crystal & symmetry & functional & remark & result \\
\hline
AlB$_5$P$_6$ & No. 8 & PET-OMat-S (machine-learned potential) & - & unit cell volume 315.6 Å³; number of formula units Z 2 \\
La2NiCu2 & Cmcm & DFT-r2SCAN & - & unit cell volume 439.2 Å³; number of formula units Z 4 \\
NiCuRb$_2$Cl$_6$ & No. 164 & DFT-PBEsol & doubtful & unit cell volume 235.8 Å³; number of formula units Z 1; volume per atom 23.58 Å³ \\
NiZr$_2$Si$_3$ & No. 194 & DFT-HSE06 & - & unit cell volume 174.7 Å³; number of atoms in the cell 12 \\
Hg$_2$SeTe & No. 160 & PBE+D3 & - & unit cell volume (hexagonal axes) 389.6 Å³; number of formula units Z 3; volume per atom 32.47 Å³ \\
BC$_2$P & No. 17 & SevenNet-0 (machine-learned potential) & doubtful: it relaxed to a cell whose proportions differ from the given one's by over 8% & unit cell volume (8 atoms) 65.06 Å³; volume per atom 8.132 Å³ \\
Li2PoO3 & C2/m & DFT-r2SCAN & - & unit cell volume (24 atoms) 281.8 Å³ \\
Y$_6$O & No. 162 & SevenNet-l3i5 (machine-learned potential) & - & unit cell volume (Z = 1) 188.4 Å³ \\
NbP & No. 194 & WC & - & unit cell volume 76.00 Å³; number of formula units Z 2; volume per atom 19.00 Å³ \\
NiAs-type NbS & P63/mmc & DFT-PBEsol & - & unit cell volume 60.44 Å³; number of atoms in the cell 4 \\
Mg$_6$CaSr$_2$N$_6$ & No. 162 & PET-OMAD-S (machine-learned potential) & - & unit cell volume (15 atoms) 208.0 Å³; volume per atom 13.86 Å³ \\
CaCoN3 & Pmma & DFT-r2SCAN & - & unit cell volume (Z = 2) 138.8 Å³; volume per atom 13.88 Å³ \\
Rh$_2$BaSi$_2$ & No. 139 & DFT-r2SCAN & - & unit cell volume 206.2 Å³; number of atoms in the cell 10 \\
SnMgSr & No. 62 & DFT (LDA) & - & unit cell volume 334.1 Å³; number of atoms in the cell 12 \\
BaAg2SiS4 & I222 & DFT-r2SCAN & - & unit cell volume 370.9 Å³; number of atoms in the cell 16 \\
Ga3P2As & P3m1 & DFT-r2SCAN & - & unit cell volume 126.2 Å³; number of formula units Z 1 \\
LuYSi$_2$O$_7$ & No. 5 & DFT-PBEsol & - & unit cell volume 280.5 Å³; number of atoms in the cell 22 \\
MnFeCo3Ni3 & R-3m & WC & - & unit cell volume (hexagonal axes, 24 atoms) 255.8 Å³; volume per atom 10.66 Å³ \\
SnSi3 & Cmcm & DFT-r2SCAN & - & unit cell volume 374.5 Å³; number of formula units Z 4; volume per atom 23.41 Å³ \\
Li$_5$HBr$_3$F & No. 8 & DFT-HSE06 & - & unit cell volume (Z = 2) 384.6 Å³; volume per atom 19.23 Å³ \\
Mg2Al2S3Te2 & P-3m1 & DFT (LDA) & - & unit cell volume 208.7 Å³; number of formula units Z 1; volume per atom 23.19 Å³ \\
PdLi$_2$F$_3$Br & No. 38 & SevenNet-0 (machine-learned potential) & - & unit cell volume 212.2 Å³; number of formula units Z 2 \\
TiCaNa$_2$S$_4$ & No. 3 & DFT-r2SCAN & - & unit cell volume (Z = 1) 166.8 Å³ \\
Li2BeF4 & R-3 & DFT-HSE06 & - & unit cell volume (hexagonal axes) 1370 Å³; number of atoms in the cell 126 \\